- CuCr<sub>2</sub>Se<sub>3</sub>Br in #46: DFT-r2SCAN mean atomic volume 20.8 Å³ per atom